crystal; symmetry; case; method; result
GaNbO4 (gallium niobate); C2/m; -; DFT-r2SCAN; "electronic permittivity 4.21; ionic permittivity 10.9; refractive index 2.05; birefringence 0.122; reflectance below the gap 0.119; electronic polarisability 9.22 Å³ per formula unit"
Ag3HfF7; Cm; -; DFT-PBEsol; mean electron effective mass 0.66 electron masses
ScGeTe3; P21/m; -; r2SCAN+rVV10; "colour CIELAB (L*) 67; colour CIELAB (a*) 2; colour CIELAB (b*) -1; colour CIELAB (C*) 3"
MgHg2Se2S; Cmc21; valence-band holes; HSE06 + SOC; "highest power factor over relaxation time (300 K) 5.8 ×10¹⁰ W/(m K² s); highest power factor over relaxation time (600 K) 18 ×10¹⁰ W/(m K² s); highest power factor over relaxation time (900 K) 33 ×10¹⁰ W/(m K² s)"